Computed values

SrBiO3 [P21/c] / r2SCAN / C$_{v}$(50 K): 28.0 J/(mol K) / C$_{v}$(100 K): 59.5 J/(mol K) / C$_{v}$(200 K): 94.0 J/(mol K) / C$_{v}$(298 K): 108.0 J/(mol K) / C$_{v}$(600 K): 120.0 J/(mol K) / C$_{v}$(1000 K): 123.0 J/(mol K)